r2SCAN+rVV10 shifted to the HSE06 gap run on RbGeBr2Cl [P4/mmm] finished: theoretical offset of the absorption onset above the band gap = 0.04 eV, E_onset (direct absorption, α = 10/μm) = 1.91 eV, α at 589 nm (direct transitions only) = 13 per μm, η_max of an ideal 0.5 μm thick solar cell (direct transitions only) = 23.4 %
r2SCAN+rVV10 shifted to the HSE06 gap run on Fe2FrS3 [Cmcm] finished: theoretical offset of the absorption onset above the band gap = 0.02 eV, E_onset (direct absorption, α = 10/μm) = 2.62 eV, α at 589 nm (direct transitions only) = 0.00 per μm, η_max of an ideal 0.5 μm thick solar cell (direct transitions only) = 12.3 %
r2SCAN shifted to the HSE06 gap+SOC run on LuHPo [P-6m2] finished: theoretical offset of the absorption onset above the band gap = 0.37 eV, E_onset (direct absorption, α = 10/μm) = 2.49 eV, α at 589 nm (direct transitions only) = 5.2 per μm, η_max of an ideal 0.5 μm thick solar cell (direct transitions only) = 21.1 %
r2SCAN shifted to the HSE06 gap run on Cd2BeO3 [Cmc21] finished: theoretical offset of the absorption onset above the band gap = 0.29 eV, E_onset (direct absorption, α = 10/μm) = 3.21 eV, α at 589 nm (direct transitions only) = 0.00 per μm, η_max of an ideal 0.5 μm thick solar cell (direct transitions only) = 11.8 %
r2SCAN shifted to the HSE06 gap run on V2PuRbO8 [C2/m] finished: theoretical offset of the absorption onset above the band gap = 0.19 eV, E_onset (direct absorption, α = 10/μm) = 3.98 eV, α at 589 nm (direct transitions only) = 0.00 per μm, η_max of an ideal 0.5 μm thick solar cell (direct transitions only) = 6.4 %
r2SCAN+rVV10 shifted to the HSE06 gap run on C4H12Cl4Se2Te [P2_1/c] finished: theoretical offset of the absorption onset above the band gap = 0.05 eV, E_onset (direct absorption, α = 10/μm) = 2.43 eV, α at 589 nm (direct transitions only) = 0.00 per μm, η_max of an ideal 0.5 μm thick solar cell (direct transitions only) = 13.9 %
r2SCAN shifted to the HSE06 gap run on AgY3SiSe7 [P6_3] finished: theoretical offset of the absorption onset above the band gap = 0.45 eV, E_onset (direct absorption, α = 10/μm) = 3.32 eV, α at 589 nm (direct transitions only) = 0.00 per μm, η_max of an ideal 0.5 μm thick solar cell (direct transitions only) = 6.0 %
r2SCAN shifted to the HSE06 gap run on CrRa2N3 [P-1] finished: theoretical offset of the absorption onset above the band gap = 0.09 eV, E_onset (direct absorption, α = 10/μm) = 2.11 eV, α at 589 nm (direct transitions only) = 10 per μm, η_max of an ideal 0.5 μm thick solar cell (direct transitions only) = 24.9 %
r2SCAN+U+rVV10 shifted to the HSE06 gap run on V3SBr7 [Cm] finished: theoretical offset of the absorption onset above the band gap = 0.08 eV, E_onset (direct absorption, α = 10/μm) = 2.63 eV, α at 589 nm (direct transitions only) = 0.00 per μm, η_max of an ideal 0.5 μm thick solar cell (direct transitions only) = 18.5 %
r2SCAN+U shifted to the HSE06 gap run on MnBO3 [P-1] finished: theoretical offset of the absorption onset above the band gap = 0.09 eV, E_onset (direct absorption, α = 10/μm) = 1.40 eV, α at 589 nm (direct transitions only) = 21 per μm, η_max of an ideal 0.5 μm thick solar cell (direct transitions only) = 30.1 %
r2SCAN+rVV10 shifted to the HSE06 gap run on HfPm2Rb2Se6 [C2/m] (remark: 4f levels left out) finished: theoretical offset of the absorption onset above the band gap = 0.69 eV, E_onset (direct absorption, α = 10/μm) = 3.20 eV, α at 589 nm (direct transitions only) = 0.00 per μm, η_max of an ideal 0.5 μm thick solar cell (direct transitions only) = 3.2 %
r2SCAN shifted to the HSE06 gap run on BeCaAsH [R-3m] finished: theoretical offset of the absorption onset above the band gap = 1.41 eV, E_onset (direct absorption, α = 10/μm) = 3.17 eV, α at 589 nm (direct transitions only) = 0.00 per μm, η_max of an ideal 0.5 μm thick solar cell (direct transitions only) = 2.8 %
r2SCAN+rVV10 shifted to the HSE06 gap run on TaTlK2Te4 [I-4] finished: theoretical offset of the absorption onset above the band gap = 0.25 eV, E_onset (direct absorption, α = 10/μm) = 2.15 eV, α at 589 nm (direct transitions only) = 7.1 per μm, η_max of an ideal 0.5 μm thick solar cell (direct transitions only) = 20.9 %
r2SCAN+U shifted to the HSE06 gap run on Mn3SnO6 [Pc] finished: theoretical offset of the absorption onset above the band gap = 0.02 eV, E_onset (direct absorption, α = 10/μm) = 2.38 eV, η_max of an ideal 0.5 μm thick solar cell (direct transitions only) = 21.5 %
r2SCAN+U+rVV10 shifted to the HSE06 gap run on VInCdCl6 [C2] finished: theoretical offset of the absorption onset above the band gap = 0.18 eV, E_onset (direct absorption, α = 10/μm) = 1.84 eV, α at 589 nm (direct transitions only) = 11 per μm, η_max of an ideal 0.5 μm thick solar cell (direct transitions only) = 21.5 %
r2SCAN shifted to the HSE06 gap+SOC run on Rb3AcBi2S6 [C2/m] finished: theoretical offset of the absorption onset above the band gap = 0.20 eV, E_onset (direct absorption, α = 10/μm) = 2.69 eV, α at 589 nm (direct transitions only) = 0.00 per μm, η_max of an ideal 0.5 μm thick solar cell (direct transitions only) = 11.5 %